We ran r2SCAN+rVV10 on orthorhombic La1 Ni1 Ti1 (#62) and found that its electronic density of states near the Fermi level (within about 0.4 eV) is 0.966 states/eV per atom.

When tetragonal Ag1 Ca2 In8 (#123) is calculated with HSE12, the electronic density of states near the Fermi level (within about 0.4 eV) is 0.353 states/eV per atom.

We ran HSE12s on cubic Fe4 Mn1 Sc1 (#216) and found that its electronic density of states near the Fermi level (within about 0.4 eV) is 0.553 states/eV per atom, its electron spin polarization in an energy window around EF is -29.57 % and its maximum atom-resolved spin moment is 4.459 μB.

We ran DFT (r2SCAN) on a neutral zirconium antisite on the tin site in hexagonal Mn1 Sn2 Zr6 (#189) (27-atom supercell) and found that its electronic density of states near the Fermi level (within about 0.4 eV) is 1.019 states/eV per atom.

We ran DFT (r2SCAN) on silicon on the aluminum site in tetragonal Al1 Au1 Ti1 (#107) (sublattice concentration 1/9) and found that its electronic density of states near the Fermi level (within about 0.4 eV) is 0.499 states/eV per atom.

We ran hybrid DFT (HSE06) on Ga2Al5As5Bi2 (R3m) and found that its electronic density of states near the Fermi level (within about 0.4 eV) is 0.039 states/eV per atom.

We ran DFT (LDA) on rhombohedral Ga1 S3 Se4 Y8 (#166) and found that its electronic density of states near the Fermi level (within about 0.4 eV) is 0.367 states/eV per atom.

We ran PBEsol+SOC on CaCe3Se4 (Cmmm) and found that its electronic density of states near the Fermi level (within about 0.4 eV) is 2.762 states/eV per atom, its maximum atom-resolved spin moment is 0.850 μB and its maximum absolute local orbital moment is 0.798 μB.